Simulation summary

crystal  space group  theory  total magnetic moment per atom [Bohr magnetons per atom]
Zn₂InSe₄  No. 82  r²SCAN+rVV10  0.0
ordered Hg₀.₂₅Cd₀.₇₅Te  No. 38  r²SCAN+rVV10  0.0